Computed values

formula, symmetry, method, result
tetragonal SrLi2SiS4, No. 121, r²SCAN, hydrostatic piezoelectric charge coefficient 0.0 pC/N; largest shear piezoelectric strain constant 14.9 pC/N; highest piezoelectric coupling k² for thickness-shear vibration 2.6 %
rhombohedral lithium fluoride (LiF), No. 160, r²SCAN, hydrostatic piezoelectric charge coefficient 3.3 pC/N; lowest eigenvalue of the piezoelectric strain tensor d_3jk (field along polar axis 3) -10.8 pC/N; largest shear piezoelectric strain constant 29.8 pC/N; highest piezoelectric coupling k² for thickness-shear vibration 30.0 %
RbVB2O6, Pmn21, r²SCAN, hydrostatic piezoelectric charge coefficient 5.2 pC/N; lowest eigenvalue of the piezoelectric strain tensor d_3jk (field along polar axis 3) -1.8 pC/N; largest shear piezoelectric strain constant 5.4 pC/N; highest piezoelectric coupling k² for thickness-shear vibration 0.9 %
orthorhombic indium oxyhydroxide (InO(OH)), No. 31, r²SCAN, hydrostatic piezoelectric charge coefficient 4.6 pC/N; lowest eigenvalue of the piezoelectric strain tensor d_3jk (field along polar axis 3) -1.4 pC/N; largest shear piezoelectric strain constant 5.7 pC/N; highest piezoelectric coupling k² for thickness-shear vibration 2.3 %
hexagonal Li8GeO6, No. 185, r²SCAN, hydrostatic piezoelectric charge coefficient 1.5 pC/N; lowest eigenvalue of the piezoelectric strain tensor d_3jk (field along polar axis 3) 0.3 pC/N; largest shear piezoelectric strain constant 0.7 pC/N; highest piezoelectric coupling k² for thickness-shear vibration 0.0 %
tetragonal Ba4O5, No. 107, r²SCAN, hydrostatic piezoelectric charge coefficient 11.6 pC/N; lowest eigenvalue of the piezoelectric strain tensor d_3jk (field along polar axis 3) -3.9 pC/N; largest shear piezoelectric strain constant 16.9 pC/N; highest piezoelectric coupling k² for thickness-shear vibration 5.3 %
orthorhombic ZnMgO2, No. 33, r²SCAN, hydrostatic piezoelectric charge coefficient 1.6 pC/N; lowest eigenvalue of the piezoelectric strain tensor d_3jk (field along polar axis 3) -7.1 pC/N; largest shear piezoelectric strain constant 19.7 pC/N; highest piezoelectric coupling k² for thickness-shear vibration 21.1 %